Simulation summary

Q: What does EAM (force field) give for L12 FeNi3 in Pm-3m?
A: The cell volume (Z = 1) is 44.40 Å³.

Q: What does GGA-PBE give for HfZr2O6 in P-3m1?
A: The cell volume is 99.66 Å³, the number of atoms in the cell is 9 and the volume per atom is 11.07 Å³.

Task: estimate the r²SCAN result for SrCoRuO5 in C2/c.
Answer: cell volume 410.2 Å³ and number of formula units Z 4

Q: What does LDA give for ordered Sn0.5Si0.5C in P-4m2?
A: The cell volume is 50.37 Å³ and the number of atoms in the cell is 4.